Q: What does PBE give for In1 N3 Y2 (I4/mmm, no. 139)?
A: The unit-cell volume (12 atoms) is 170.3 Å³ and the volume per atom is 14.20 Å³.

Q: What does PBEsol give for bcc elemental rubidium?
A: The unit-cell volume (2 atoms) is 172.4 Å³.

Task: estimate the r2SCANh result for Mg2Ga2(CN2)5 (C2/m).
Answer: unit-cell volume (Z = 2) 420.7 Å³

Task: estimate the r2SCAN+rVV10 result for Pb2 Pt1 (P-3m1, no. 164).
Answer: unit-cell volume 78.20 Å³ and number of formula units Z 1

Q: What does r2SCAN give for Hg2GeTe4 (I-42m)?
A: The unit-cell volume is 492.6 Å³, the number of atoms in the cell is 14 and the volume per atom is 35.19 Å³.

Task: estimate the SevenNet-0 (machine-learned potential) result for half-Heusler MnPtSn.
Answer: unit-cell volume 240.9 Å³, number of atoms in the cell 12 and volume per atom 20.08 Å³

Task: estimate the r2SCAN result for Al1 Au4 La2 Zn3 (P-4m2, no. 115).
Answer: unit-cell volume (Z = 1) 207.2 Å³

Q: What does PET-OMat-S (machine-learned potential) give for Co2 Hf3 Sc2 (P-1, no. 2)?
A: The unit-cell volume is 134.7 Å³, the number of atoms in the cell is 7 and the volume per atom is 19.24 Å³.

Task: estimate the r2SCAN+rVV10 result for Cl1 S1 V1 (C2/m, no. 12).
Answer: unit-cell volume 240.0 Å³, number of atoms in the cell 12 and volume per atom 20.00 Å³

Q: What does MACE-MPA-0 (machine-learned potential) give for lanthanum silver oxysulfide (P3m1, no. 156)?
A: The unit-cell volume is 88.90 Å³ and the number of formula units Z is 1.

Q: What does r2SCAN give for MnAu6Zn (Cm)?
A: The unit-cell volume (Z = 2) is 269.1 Å³ and the volume per atom is 16.82 Å³.

Q: What does PET-OMATPES (a learned potential that was trained on r2SCAN), at its own relaxed structure and not DFT's give for hexagonal titanium diboride?
A: The unit-cell volume is 25.62 Å³, the number of atoms in the cell is 3 and the volume per atom is 8.540 Å³.